First-principles data

Formula & Space group & Theory & Result \\
\hline
Na$_3$Ac$_2$(BO$_3$)$_3$ & Amm2 & r2SCAN meta-GGA & energy above hull 6 meV/atom; cohesive energy 6.06 eV/atom; density 5.07 g/cm³; formation energy with spin-orbit coupling -2.854 eV/atom \\
C18H10O3S3 & P-1 & r2SCAN+rVV10 & energy above hull 240 meV/atom; cohesive energy 5.37 eV/atom; density 1.67 g/cm³ \\
C$_{24}$H$_{26}$N$_2$O$_{18}$ & P-1 & r2SCAN+rVV10 & energy above hull 139 meV/atom; cohesive energy 5.00 eV/atom; density 1.72 g/cm³ \\
rubidium lithium uranium chloride Rb$_2$LiUCl$_6$ & Fm-3m & r2SCAN+U & energy above hull 42 meV/atom; density 3.53 g/cm³ \\
cesium sodium thallium chloride CsNa$_2$TlCl$_6$ & R3 & r2SCAN+rVV10 & energy above hull 52 meV/atom; cohesive energy 3.03 eV/atom; density 3.51 g/cm³; formation energy with spin-orbit coupling -1.692 eV/atom \\
Ca3BiP & Pm-3m & r2SCAN+rVV10 & energy above hull 81 meV/atom; cohesive energy 3.69 eV/atom; density 3.83 g/cm³; formation energy with spin-orbit coupling -1.126 eV/atom \\
Sb2Te2Se & R3m & r2SCAN+rVV10 & energy above hull 30 meV/atom; cohesive energy 2.82 eV/atom; density 6.23 g/cm³; formation energy with spin-orbit coupling -0.154 eV/atom \\
bismuth magnesium gallium sulfide BiMgGaS$_4$ & Imma & r2SCAN meta-GGA & energy above hull 87 meV/atom; cohesive energy 3.51 eV/atom; density 4.58 g/cm³; formation energy with spin-orbit coupling -0.799 eV/atom \\